formula & symmetry & method & net magnetic moment per f.u. [Bohr magnetons] \\
\hline
TcCoSr2O6 & No. 2 & r2SCAN+U & 0.00 \\
poitevinite (CuSO4·H2O) & - & DFT (r2SCAN) & 0.00 \\
C15 Ru2La & No. 227 & PBE+D3 & 0.00 \\
SnNpHgI6 & No. 149 & r2SCAN+rVV10 & 0.00 \\